Simulation summary

DFT-r2SCAN gives tetragonal La₂SbO₂ (space group I4/mmm) a volume of the conventional unit cell (10 atoms) of 230.8 Å³ and a volume per atom of 23.08 Å³.

rev-vdW-DF2 gives rhombohedral lutetium oxide chloride (space group R3̄m) a volume of the conventional unit cell (hexagonal axes) of 330.5 Å³ and a number of formula units Z of 6.

DFT-PBEsol gives V5RhAl2 (space group P-4m2) a cell volume V of 106.3 Å³, a number of atoms in the cell of 8 and a volume per atom of 13.29 Å³.

GFN1-xTB (tight binding) predicts that tetragonal GeSi₅ (space group I4̄m2) has a cell volume of 268.1 Å³ and a number of formula units Z of 2.

r2SCAN+U predicts that monoclinic barium molybdenum oxide (BaMoO₃) (space group Cm) has a unit cell volume (Z = 6) of 436.8 Å³ and a volume per atom of 14.56 Å³.

DFT-r2SCAN predicts that hexagonal intermetallic CuZn₃ (space group P6₃/mmc) has a unit-cell volume of 105.0 Å³ and a number of formula units Z of 2.

AM05 predicts that tetragonal copper monoxide (space group P4₂/mmc) has a unit cell volume of 43.09 Å³ and a number of atoms in the cell of 4.

DFT-HSE06 gives cubic potassium thallium aluminum fluoride (KTl₂AlF₆) (space group Fm3̄m) a unit-cell volume of 672.7 Å³ and a number of atoms in the cell of 40.

PET-OMat-S+D3(BJ) (machine-learned potential) predicts that Janus SnSSe has a unit cell volume (Z = 1) of 72.76 Å³.

PET-OMAD-S (machine-learned potential) predicts that GaIn3N4 (space group P3m1) has a unit-cell volume (8 atoms) of 116.0 Å³.

r2SCAN+U gives cubic titanium(II) oxide (space group Pm3̄m) a volume of the conventional unit cell of 68.22 Å³ and a number of formula units Z of 3.

MACE-MPA-0 (machine-learned potential) predicts that rhombohedral cesium potassium phosphide (Cs₃K₃P₂) (space group R3̄m) has a unit cell volume (hexagonal axes) of 1245 Å³ and a number of formula units Z of 3.

DFT-HSE06 gives monoclinic MgSrPO₄F (space group C2/c) a unit cell volume of 393.2 Å³ and a number of formula units Z of 4.

DFT (LDA) gives Nd4InSbS9 (space group P43212) a volume of the unit cell of 2713 Å³ and a number of formula units Z of 8.

DFT (LDA) gives tetragonal intermetallic FeRh₄AuGa₂ (space group P4/mmm) a unit cell volume (Z = 1) of 107.8 Å³.

r2SCAN+U predicts that monoclinic diiron trioxide (space group Cm) has a unit-cell volume (40 atoms) of 443.2 Å³.

LAK predicts that tetragonal intermetallic TaAlW₆ (space group P4/mmm) has a unit cell volume (Z = 1) of 130.5 Å³.

r2SCAN+rVV10 gives rhombohedral yttrium bismuth telluride (YBiTe₃) (space group R3m) a unit-cell volume (hexagonal axes, Z = 3) of 517.6 Å³.

MACE-MPA-0+D3(BJ) (machine-learned potential) predicts that tetragonal HgCdBr₂I₂ (space group P4̄m2) has a volume of the unit cell (6 atoms) of 220.0 Å³.

GFN1-xTB (tight binding) gives Ag5Cl3I2 (space group Immm) a unit-cell volume of 492.4 Å³ and a number of formula units Z of 2.

DFT-r2SCAN gives orthorhombic cobalt ruthenium tungsten silicide (Co₄RuWSi₄) (space group Cmmm) a volume of the conventional unit cell (Z = 2) of 242.9 Å³.

DFT-r2SCAN predicts that hexagonal Zn₁₁LuLa₁₁GeSi₁₂ (space group P6̄m2) has a volume of the unit cell (36 atoms) of 799.6 Å³.

vdW-DF-cx predicts that cubic Cd₄Se₃O (space group P4̄3m) has a unit cell volume (8 atoms) of 197.2 Å³.

revTPSS predicts that B27-titanium monoboride has a unit cell volume of 83.68 Å³ and a number of atoms in the cell of 8.

DFT-r2SCAN predicts that rhombohedral Ga₅Ge₂Bi (space group R3̄m) has a unit cell volume (hexagonal axes) of 6113 Å³ and a number of formula units Z of 30.

rVV10 predicts that monoclinic SiGe₃Cl₈ (space group Pm) has a unit cell volume of 343.7 Å³ and a number of formula units Z of 1.

DFT-r2SCAN predicts that YScSi2O7 (space group C2) has a unit-cell volume (22 atoms) of 267.3 Å³.

OFR2 gives MoZrCN (space group P4mm) a unit-cell volume of 90.57 Å³ and a number of atoms in the cell of 8.

DFT-PBEsol predicts that fluorite-type cobalt disilicide (space group Fm3̄m) has a unit cell volume (12 atoms) of 149.9 Å³.

r2SCAN+rVV10 gives tetragonal intermetallic Pd₃Sn (space group I4/mmm) a conventional cell volume (8 atoms) of 126.3 Å³.

DFT-r2SCAN predicts that tetragonal lithium silver nickel oxide (Li₄AgNiO₃) (space group P4/mmm) has a unit cell volume of 92.97 Å³ and a number of atoms in the cell of 9.

DFT-PBEsol predicts that trigonal indium gold phosphide (In₂AuP₃) (space group P3m1) has a unit cell volume of 141.8 Å³, a number of formula units Z of 1 and a volume per atom of 23.63 Å³.